First-principles data

r2SCAN meta-GGA gives MgWN2 (P63/mmc) a volume of 10 Å³ per atom. r2SCAN meta-GGA gives SrPd3As (No. 129) a volume of 20 Å³ per atom. r²SCAN+rVV10 gives Ag2NpBr5 (No. 1) a volume of 30 Å³ per atom. r2SCAN meta-GGA gives ordered Ta3Se0.5S0.5 (No. 200) a volume of 17 Å³ per atom.